| Crystal | Space group | System | Theory | Remark | Unpaired-spin count for q = +4 | Unpaired-spin count for q = +3 | Unpaired-spin count for q = +2 | Unpaired-spin count for q = 0 | Unpaired-spin count for q = -2 |
|---|---|---|---|---|---|---|---|---|---|
| Ca2MgWO6 | P21/c | W vacancy | r2SCAN with HSE06 band edges | further charges may be stable | 2 | 1 | 0.00 | 0.00 | 0.00 |